Simulation summary

lutetium fluoride (LuF3) in No. 164 | r2SCAN+D4 | unit-cell volume 52.85 Å³ | number of formula units Z 1
CuSr in No. 166 | optB88-vdW | unit-cell volume (hexagonal axes) 374.3 Å³ | number of formula units Z 6